Simulation summary

r²SCAN predicts that Sb (P6/mmm) has a conventional cell volume (1 atom) of 28.70 Å³.

GGA-PBEsol gives rhombohedral CdTiO₃ a conventional cell volume (hexagonal axes) of 353.3 Å³ and a number of formula units Z of 6.

MACE-MPA-0 (machine-learned potential) gives Nb5 S1 Se3 (Cm) a conventional cell volume (Z = 2) of 333.2 Å³.

r²SCAN predicts that Ba1 Hg5 (P6/mmm) has a conventional cell volume of 171.4 Å³ and a number of atoms in the cell of 6.

r²SCAN gives Ga1 Mg1 N3 Si1 (Cc) a conventional cell volume (24 atoms) of 260.7 Å³.

GGA-PBE gives Ti3B4 (Immm) a conventional cell volume of 136.2 Å³ and a number of atoms in the cell of 14.

MACE-MPA-0 (machine-learned potential) predicts that Fe1 Mn4 Ni4 Pt1 (P4mm) has a conventional cell volume of 127.4 Å³, a number of formula units Z of 1 and a volume per atom of 12.74 Å³.

HSE gives Ba1 Ca1 H1 P1 (P6₃mc) a conventional cell volume (Z = 2) of 214.5 Å³ and a volume per atom of 26.81 Å³.

r²SCAN+rVV10 predicts that Cu2NiWS5 (Ibam) has a conventional cell volume (Z = 8) of 1506 Å³.

PET-OMat-S (machine-learned potential) predicts that Cu1 P2 Y1 (I4̄m2) has a conventional cell volume of 142.0 Å³ and a number of formula units Z of 2.

PET-OMat-S (machine-learned potential) gives Cu3 Ni1 (Pm3̄m) a conventional cell volume (4 atoms) of 45.93 Å³.

r²SCAN predicts that C18 Hf36 Sb1 Si17 (P6̄m2) has a conventional cell volume of 1120 Å³, a number of atoms in the cell of 72 and a volume per atom of 15.55 Å³.